Simulation summary

formula	symmetry	theory	theoretical energy band gap [eV]
Nb2W	Fmmm	r2SCAN	0.00